First-principles data

Compound & Symmetry & Theory & Remark & Threshold energy for direct absorption of 1 per micrometer [eV] & Computed energy difference ΔE (absorption onset minus band gap) [eV] & Threshold energy for direct absorption of 10 per micrometer [eV] & α$_{direct}$ at λ = 589 nm [per μm] & Maximum theoretical PV efficiency for a 0.5-micrometer-thick absorber (direct absorption only) [%] \\
\hline
triclinic C$_{11}$H$_9$FN$_2$O$_2$ & P-1, #2 & r²SCAN+rVV10 shifted to the HSE06 gap & - & 4.32 & 0.05 & 4.38 & 0.00 & 0.0 \\
tetragonal SrAu$_2$F$_{12}$ (strontium hexafluoroaurate(V)) & P-4m2, #115 & r²SCAN+rVV10 shifted to the HSE06 gap & - & 4.06 & 0.16 & 4.33 & 0.00 & 0.0 \\
triclinic C$_4$H$_{20}$B$_{20}$Te$_4$ & P-1, #2 & r²SCAN+rVV10 shifted to the HSE06 gap & - & 3.32 & 0.20 & 4.10 & 0.00 & 2.0 \\
monoclinic FrK$_5$I$_6$ & C2/m, #12 & r²SCAN shifted to the HSE06 gap with spin–orbit coupling & - & 4.64 & 0.10 & 5.54 & 0.00 & 0.0 \\
Mg2ZnTe3 & Cc & r²SCAN+rVV10 shifted to the HSE06 gap & - & 2.97 & 0.04 & 3.68 & 0.00 & 4.8 \\
hexagonal FrGdO$_2$ & P6$_3$/mmc, #194 & r²SCAN shifted to the HSE06 gap & - & 4.22 & 0.26 & 5.18 & 0.00 & 0.0 \\
rhombohedral Na$_3$MnIn$_3$Cl$_8$ & R-3m, #166 & r²SCAN+U+rVV10 shifted to the HSE06 gap & - & 3.53 & 0.45 & 3.60 & 0.00 & 1.1 \\
scheelite-type LiErF$_4$ & - & r²SCAN shifted to the HSE06 gap & 4f levels left out & 10.33 & 0.04 & 10.90 & 0.00 & 0.0 \\
monoclinic Cs$_4$ThMo$_4$O$_{16}$ & P2/c, #13 & r²SCAN shifted to the HSE06 gap & - & 5.27 & 0.12 & 5.65 & 0.00 & 0.0 \\
RbPaCl6 & R-3m & r²SCAN+rVV10 shifted to the HSE06 gap & - & 4.23 & 0.29 & 4.72 & 0.00 & 0.0 \\
monoclinic CsRbTlCl$_3$ & P2$_1$/m, #11 & r²SCAN+rVV10 shifted to the HSE06 gap & - & 4.39 & 0.03 & 4.40 & 0.00 & 0.0 \\
rhombohedral C$_9$H$_{27}$Si$_3$Sn & R32, #155 & r²SCAN+rVV10 shifted to the HSE06 gap & - & 4.83 & 0.19 & 5.08 & 0.00 & 0.0 \\